[HSE06] beta-tin: cell volume (4 atoms) = 109.1 Å³, volume per atom = 27.28 Å³
[r2SCAN+rVV10] Li3BiZn2O6 [C2/m]: unit-cell volume = 238.1 Å³, number of formula units Z = 2
[PET-OMAD-S (machine-learned potential)] ordered Sn₀.₂Si₀.₈ [R3̄m]: volume of the unit cell (hexagonal axes) = 677.7 Å³, number of atoms in the cell = 30, volume per atom = 22.59 Å³
[HSE12s+SOC] N₆Sc₅Y [P3̄m1]: cell volume V (12 atoms) = 141.3 Å³
[r²SCAN] silver bismuth sulfide [P4̄m2]: conventional cell volume = 112.0 Å³, number of atoms in the cell = 4
[WC] AgAuTi₆ [Pm3̄]: conventional cell volume (Z = 1) = 129.4 Å³, volume per atom = 16.17 Å³
[r2SCAN+rVV10] Cl₅In₇Te₈ [P1]: volume of the conventional unit cell = 670.4 Å³, number of formula units Z = 1
[LDA] Ga₃La₂Y [P4/mmm]: unit-cell volume (Z = 1) = 143.4 Å³